First-principles data

According to PBEsol, Cl6 Mn2 Sr1 (space group P-31m) has a lowest optical phonon at the zone centre (negative if imaginary) of 56.91 cm⁻¹.
According to PBEsol, O2 Sc1 (space group C2/m) (+2.4% equibiaxial strain in (001)) has a calculated smallest direct gap of 3.409 eV.
At the DD-RSH-CAM level, F on Se's site in Ge3SeS2 (space group P21/m) shows a transition level above valence band (+1/-1) of 0.65 eV and a transition level below conduction band (+1/-1) of 0.20 eV.
At the r2SCAN+rVV10 level, Cl4 Ga1 K1 (space group Pnma) shows a density of 2.45 g/cm³.
According to r2SCAN+rVV10, Ir1 Se4 W1 (space group Cm) has an elastic constant (C44) of 60.1 GPa, an elastic constant (C55) of 13.2 GPa, an elastic constant (C66) of 17.1 GPa, an elastic constant (C15) of 1.5 GPa, an elastic constant (C25) of -6.1 GPa and an elastic constant (C35) of -29.7 GPa.
According to r2SCAN, Ag9 Ga2 La3 (space group Immm) has an absorption of a small sphere in water (400 to 700 nm) of 26 μm²/μm³ and an absorption of a small sphere in water (700 to 1350 nm) of 4.4 μm²/μm³.
At the r2SCAN level, Ag1 In1 Sn1 (space group Ima2) shows a reflectance (450 nm) of 76 %, a reflectance (550 nm) of 80 %, a reflectance (633 nm) of 80 % and a reflectance (650 nm) of 80 %.
According to rSCAN, Al1 As2 Ga5 Sb4 (space group P3m1) (cell parameters taken from Ga5AlP2Sb4) has a calculated band gap of 0.0 eV.